Simulation summary

When CdAg2O4 (#141) is calculated with DFT (r2SCAN), the energy above the convex hull is 117 meV per atom, the cohesive energy (E_coh) is 2.95 eV/atom and the mass density is 6.47 g cm⁻³.
We ran r2SCAN+rVV10 on C6H13Cl2NO (#2) and found that its energy above the convex hull is 175 meV per atom, its cohesive energy (E_coh) is 4.08 eV/atom and its mass density is 1.47 g cm⁻³.
We ran r2SCAN+rVV10 on ThCsBS4 (#11) and found that its energy above the convex hull is 0.0 meV per atom, its cohesive energy (E_coh) is 5.27 eV/atom, its mass density is 4.86 g cm⁻³ and its ΔE_f with SOC is -1.591 eV/atom.
When CrLaSeO6 (#163) is calculated with r2SCAN+U, the energy above the convex hull is 52 meV per atom and the mass density is 5.39 g cm⁻³.
We ran r2SCAN+rVV10 on ZrGa2BaCl8 (#10) and found that its energy above the convex hull is 119 meV per atom, its cohesive energy (E_coh) is 3.93 eV/atom and its mass density is 3.10 g cm⁻³.
We ran r2SCAN+U on CsCoSe2O8 (#2) and found that its energy above the convex hull is 9 meV per atom and its mass density is 4.03 g cm⁻³.
When Pa2LiKS5 (#140) is calculated with DFT (r2SCAN), the energy above the convex hull is 0.0 meV per atom, the cohesive energy (E_coh) is 5.17 eV/atom, the mass density is 5.46 g cm⁻³ and the ΔE_f with SOC is -1.845 eV/atom.
We ran r2SCAN+rVV10 on InSb3F18 (#165) and found that its energy above the convex hull is 0.0 meV per atom, its cohesive energy (E_coh) is 3.76 eV/atom, its mass density is 4.65 g cm⁻³ and its ΔE_f with SOC is -2.526 eV/atom.
We ran r2SCAN+rVV10 on ZnBa2AsN (#11) and found that its energy above the convex hull is 0.0 meV per atom, its cohesive energy (E_coh) is 3.77 eV/atom and its mass density is 5.54 g cm⁻³.
We ran r2SCAN+U+rVV10 on NpCu2Cs3Br9 (#164) and found that its energy above the convex hull is 50 meV per atom and its mass density is 5.04 g cm⁻³.
When CrRb3S3 (#2) is calculated with r2SCAN+rVV10, the energy above the convex hull is 22 meV per atom, the cohesive energy (E_coh) is 3.42 eV/atom and the mass density is 3.22 g cm⁻³.
When CrGa2BiO6 (#15) is calculated with r2SCAN+U, the energy above the convex hull is 99 meV per atom, the mass density is 6.62 g cm⁻³ and the ΔE_f with SOC is -1.903 eV/atom.
We ran r2SCAN+rVV10 on Sr4BiNTe (I4mm) and found that its energy above the convex hull is 31 meV per atom, its cohesive energy (E_coh) is 3.86 eV/atom, its mass density is 5.30 g cm⁻³ and its ΔE_f with SOC is -1.333 eV/atom.
We ran r2SCAN+rVV10 on Li2B2O8H4 (#14) and found that its energy above the convex hull is 97 meV per atom, its cohesive energy (E_coh) is 4.62 eV/atom and its mass density is 2.09 g cm⁻³. Measurements on it find a density of 1.97 g/cm³ (measured density).
When C11H17NO9Zn (P1) is calculated with r2SCAN+rVV10, the energy above the convex hull is 110 meV per atom, the cohesive energy (E_coh) is 4.67 eV/atom and the mass density is 1.74 g cm⁻³.
We ran DFT (r2SCAN) on La3Si2O8Cl (#15) and found that its energy above the convex hull is 0.0 meV per atom, its cohesive energy (E_coh) is 6.73 eV/atom and its mass density is 5.08 g cm⁻³.
When IrPdF6 (#163) is calculated with DFT (r2SCAN), the energy above the convex hull is 5 meV per atom, the cohesive energy (E_coh) is 3.64 eV/atom, the mass density is 6.63 g cm⁻³ and the ΔE_f with SOC is -1.607 eV/atom.
We ran r2SCAN+rVV10 on In3SbS6 (P21/m) and found that its energy above the convex hull is 32 meV per atom, its cohesive energy (E_coh) is 3.55 eV/atom, its mass density is 4.76 g cm⁻³ and its ΔE_f with SOC is -0.629 eV/atom.
We ran DFT (r2SCAN) on LaGaO3 (lanthanum gallium oxide) (#127) and found that its energy above the convex hull is 23 meV per atom, its cohesive energy (E_coh) is 6.00 eV/atom and its mass density is 7.25 g cm⁻³. As measured, LaGaO3 (perovskite, Pnma) has a density of 7.208 g/cm³ (from unit-cell volume).
When NbCs3Br7 (#8) is calculated with r2SCAN+rVV10, the energy above the convex hull is 91 meV per atom, the cohesive energy (E_coh) is 3.36 eV/atom and the mass density is 4.05 g cm⁻³.
When C3H5CuN4S (#14) is calculated with r2SCAN+rVV10, the energy above the convex hull is 279 meV per atom, the cohesive energy (E_coh) is 4.33 eV/atom and the mass density is 2.26 g cm⁻³.
When C20H16Cl4 (#2) is calculated with r2SCAN+rVV10, the energy above the convex hull is 162 meV per atom, the cohesive energy (E_coh) is 4.98 eV/atom and the mass density is 1.66 g cm⁻³.
We ran DFT (r2SCAN) on AuSr3LiO6 (#167) and found that its energy above the convex hull is 0.0 meV per atom, its cohesive energy (E_coh) is 4.59 eV/atom, its mass density is 6.19 g cm⁻³ and its ΔE_f with SOC is -2.121 eV/atom.
We ran r2SCAN+rVV10 on C15H10N2O2S (#9) and found that its energy above the convex hull is 220 meV per atom, its cohesive energy (E_coh) is 5.35 eV/atom and its mass density is 1.47 g cm⁻³.